Task: estimate the r2SCAN meta-GGA result for Ni3GaH in Pm-3m.
Answer: total spin moment 0.00 μB per formula unit